Simulation summary

cubic antiperovskite Fe3ZnC by PBEsol+DMFT => electronic specific-heat coefficient γ 87.00 mJ/(mol K²)